{"formula": "InAl2GaP3As", "sg": "Amm2, no. 38", "xc": "r2SCAN meta-GGA", "unit cell volume (16 atoms) [Å³]": 356.7}
{"formula": "Ti3W2O12", "sg": "Pbcn, no. 60", "xc": "r2SCAN meta-GGA", "unit cell volume [Å³]": 1117, "number of atoms in the cell": 68}